Simulation summary

r2SCAN run on Cd4La2K3As3Se4 (#164) finished: volume of the conventional unit cell = 471.5 Å³, number of formula units Z = 1